formula  symmetry  functional  remark  result  measured
V<sub>6</sub>O<sub>7</sub>F<sub>5</sub>  P1, triclinic  HSE06 hybrid DFT  -  ion-clamped dielectric constant 4.91; refractive index (RI) 2.22; birefringence Δn 0.340; R (below E<sub>g</sub>) 0.143; electronic polarisability 26.1 Å³ per formula unit  -
Ca<sub>2</sub>Mg<sub>5</sub>Si<sub>8</sub>O<sub>22</sub>F<sub>2</sub>  C2/m, monoclinic  r2SCAN meta-GGA  -  ion-clamped dielectric constant 2.57; ionic permittivity 3.75; refractive index (RI) 1.60; birefringence Δn 0.025; R (below E<sub>g</sub>) 0.054; electronic polarisability 36.9 Å³ per formula unit  refractive index 1.581 (fluor-tremolite, monoclinic, at 589 nm, least principal value)
Ba<sub>3</sub>Sr<sub>4</sub>(BO<sub>3</sub>)<sub>3</sub>F<sub>5</sub>  P6<sub>3</sub>mc, hexagonal  r2SCAN meta-GGA  has imaginary modes  ion-clamped dielectric constant 2.85; refractive index (RI) 1.69; birefringence Δn 0.034; R (below E<sub>g</sub>) 0.066; electronic polarisability 32.0 Å³ per formula unit; highest polar longitudinal optical phonon frequency 1321 cm^-1  -
Cu<sub>2</sub>CoF<sub>9</sub>  C2/m, monoclinic  r2SCAN+U and HSE06  has imaginary modes  ion-clamped dielectric constant 3.74; refractive index (RI) 1.93; birefringence Δn 0.007; R (below E<sub>g</sub>) 0.101; electronic polarisability 18.0 Å³ per formula unit; highest polar longitudinal optical phonon frequency 696 cm^-1  -